Calculated properties

Q: What does r²SCAN+rVV10 give for Y6Pt2Te3S in C2/m?
A: The plasma frequency is 1.91 eV, the rms Fermi velocity is 2.73 ×10⁵ m/s, the resistivity times mean free path is 40.6 ×10⁻¹⁶ Ω m², the lowest plasma frequency is 1.67 eV, the highest plasma frequency is 2.25 eV and the resistivity times mean free path along best axis is 33.2 ×10⁻¹⁶ Ω m².

Q: What does r²SCAN give for ZnPtY in Pnma, #62?
A: The plasma frequency is 4.02 eV, the rms Fermi velocity is 5.01 ×10⁵ m/s, the resistivity times mean free path is 16.5 ×10⁻¹⁶ Ω m², the lowest plasma frequency is 2.67 eV, the highest plasma frequency is 4.87 eV and the resistivity times mean free path along best axis is 10.8 ×10⁻¹⁶ Ω m².